Calculated properties

r2SCAN with spin–orbit coupling predicts that electrons in Cu2ZnTiS4 [I-42m] (remark: The undoped crystal's own electrons and holes change the coefficient by 10 μV/K or more up to 10¹⁸ per cm³ at 600 K and up to 10¹⁹ at 900 K, and the second set's often at heavier doping and lower temperature too. Those values hang on the gap, and on giving electrons and holes the same relaxation time. r2SCAN usually makes a gap too narrow. HSE06 gives these bands a gap of 1.64 eV) has a highest power factor normalised by the relaxation time at 300 K of 6.1 ×10¹⁰ W/(m K² s), a highest power factor normalised by the relaxation time at 600 K of 18 ×10¹⁰ W/(m K² s) and a highest power factor normalised by the relaxation time at 900 K of 30 ×10¹⁰ W/(m K² s).